Simulation summary

1. Rb₂TeSe₄ [C2/m]: r2SCAN+rVV10 E_hull 0.0 meV per atom, cohesive energy of the solid 2.89 eV per atom, D_calc 4.57 g cm⁻³, SOC-corrected formation energy -0.748 eV per atom
2. MgSnP₂O₇ [P2₁/c]: r²SCAN E_hull 36 meV per atom, cohesive energy of the solid 5.26 eV per atom, D_calc 3.66 g cm⁻³, SOC-corrected formation energy -2.378 eV per atom
3. K2TaF7 [Pnma]: r²SCAN E_hull 12 meV per atom, cohesive energy of the solid 5.04 eV per atom, D_calc 4.07 g cm⁻³, SOC-corrected formation energy -3.458 eV per atom
4. Rb₂PbCeO₄ [P2/m]: r²SCAN E_hull 78 meV per atom, cohesive energy of the solid 4.65 eV per atom, D_calc 6.39 g cm⁻³, SOC-corrected formation energy -2.157 eV per atom
5. C₁₄H₁₉N [P1̄]: r2SCAN+rVV10 E_hull 105 meV per atom, cohesive energy of the solid 4.71 eV per atom, D_calc 1.28 g cm⁻³
6. RbK₂LaCl₆ [R3]: r2SCAN+rVV10 E_hull 71 meV per atom, cohesive energy of the solid 3.96 eV per atom, D_calc 2.45 g cm⁻³
7. CsSn₂MoF₈ [P1̄]: r2SCAN+U E_hull 31 meV per atom, D_calc 4.47 g cm⁻³, SOC-corrected formation energy -2.638 eV per atom
8. Tl₅PuSe₄ [C2/m]: r2SCAN+rVV10 E_hull 16 meV per atom, cohesive energy of the solid 3.42 eV per atom, D_calc 8.54 g cm⁻³, SOC-corrected formation energy -0.734 eV per atom
9. AcSbBr₆ [C2/m]: r2SCAN+rVV10 E_hull 124 meV per atom, cohesive energy of the solid 3.34 eV per atom, D_calc 4.73 g cm⁻³, SOC-corrected formation energy -1.396 eV per atom
10. Cs₆MgCl₈ [Fm3̄m]: r2SCAN+rVV10 E_hull 76 meV per atom, cohesive energy of the solid 3.40 eV per atom, D_calc 2.99 g cm⁻³
11. SnGeO₃ [C2/c]: r²SCAN E_hull 104 meV per atom, cohesive energy of the solid 4.70 eV per atom, D_calc 5.44 g cm⁻³, SOC-corrected formation energy -1.557 eV per atom
12. K₃ReH₈ [I4̄2m]: r²SCAN E_hull 0.0 meV per atom, cohesive energy of the solid 2.72 eV per atom, D_calc 3.30 g cm⁻³, SOC-corrected formation energy -0.319 eV per atom